HfZr2Rh3 [No. 71]
functional: r²SCAN
Hf–Rh nearest-neighbor distance: 2.71 Å
Zr–Rh nearest-neighbor distance: 2.74 Å

ScMg2In [No. 38]
functional: r²SCAN
Mg–In nearest-neighbor distance: 3.00 Å
Sc–In nearest-neighbor distance: 3.00 Å
first-neighbor distance r(Mg–Mg): 3.08 Å
Sc–Mg nearest-neighbor distance: 3.09 Å

Na2LiZnCl5 [No. 36]
functional: r²SCAN
Zn–Cl nearest-neighbor distance: 2.22 Å
Li–Cl nearest-neighbor distance: 2.37 Å
Na–Cl nearest-neighbor distance: 2.78 Å

FrGa(SeO4)2 [No. 12]
functional: r²SCAN
Se–O nearest-neighbor distance: 1.62 Å
Ga–O nearest-neighbor distance: 1.94 Å
Fr–O nearest-neighbor distance: 3.18 Å

CaLaRhGe2 [No. 12]
functional: r²SCAN
first-neighbor distance r(Ge–Ge): 2.47 Å
Rh–Ge nearest-neighbor distance: 2.48 Å
La–Rh nearest-neighbor distance: 3.01 Å
Ca–Ge nearest-neighbor distance: 3.08 Å

PdSe [No. 135]
functional: r²SCAN
Pd–Se nearest-neighbor distance: 2.43 Å

RbY(SO4)2 [P-3]
functional: r²SCAN
S–O nearest-neighbor distance: 1.45 Å
Y–O nearest-neighbor distance: 2.24 Å
Rb–O nearest-neighbor distance: 3.13 Å

YZr2Rh [No. 71]
functional: r²SCAN
Zr–Rh nearest-neighbor distance: 2.77 Å
Y–Rh nearest-neighbor distance: 3.04 Å